| Formula | Symmetry | Case | Functional | Mean isomer shift against EuF3 [mm/s] |
|---|---|---|---|---|
| Eu3In2O7 | Cmc21 | 151Eu nuclear gamma resonance (NGR) spectrum | r²SCAN | -2.6 |